First-principles data

Q: What does r2SCAN give for Ru1 Si1 Ta2 [No. 86]?
A: The net spin moment is 0.00 μ_B/atom.

Q: What does r2SCAN+U give for Cr1 Li2 Mn1 O4 [No. 15]?
A: The net spin moment is 0.00 μ_B/atom.

Q: What does r2SCAN give for Ca2 Nb2 O7 [No. 2]?
A: The net spin moment is 0.00 μ_B/atom.

Task: estimate the rVV10 result for filled skutterudite PrFe4P12 (remark: 4f moments left out).
Answer: net spin moment 0.00 μ_B/atom

Q: What does r2SCAN+rVV10 give for Co1 S2 Zn1 [No. 115]?
A: The net spin moment is 0.00 μ_B/atom.

Q: What does r2SCAN give for Nb1 O4 Ru1 [No. 109]?
A: The net spin moment is 0.17 μ_B/atom.

Task: estimate the r2SCAN+U result for Ba3 Ni2 O5 [No. 123].
Answer: net spin moment 0.00 μ_B/atom

Task: estimate the r2SCAN+rVV10 result for F4 Fe1 Li1 [No. 65] (+1.6% [100] uniaxial strain, lateral dimensions fixed).
Answer: net spin moment 0.00 μ_B/atom

Q: What does r2SCAN give for Mn2 Np1 [No. 227] (remark: the magnetic order is undecided)?
A: The net spin moment is 0.62 μ_B/atom.
As measured, Mn2 Np1 (Fd-3m) has a saturation moment per atom of 0.13 μB (cubic Laves phase (MgCu2 type), magnetization).

Q: What does r2SCAN+U give for Ca3 Cl12 Cs4 Pu1 [No. 229]?
A: The net spin moment is 0.30 μ_B/atom.

Task: estimate the r2SCAN result for O6 Pt2 Rh1 Zn1 [No. 65].
Answer: net spin moment 0.04 μ_B/atom

Q: What does HSEsol give for Hf2 N2 Po1 [No. 15]?
A: The net spin moment is 0.00 μ_B/atom.

Q: What does r2SCAN give for TaV2MoO6 [R3] (+1.6% biaxial strain in the (0001) plane) (remark: doubtful: the cells may differ in a second way, such as a distortion that only some of them made, so their differences needn't come from the stated change)?
A: The net spin moment is 0.50 μ_B/atom.

Task: estimate the r2SCAN+rVV10 result for Hf1 Mo1 O5 [No. 85].
Answer: net spin moment 0.00 μ_B/atom

Task: estimate the r2SCAN+rVV10 result for Mg1 Sb1 Te1 [No. 6].
Answer: net spin moment 0.00 μ_B/atom

Task: estimate the r2SCAN result for Fe2 Mn1 Pt1 [No. 139].
Answer: net spin moment 0.52 μ_B/atom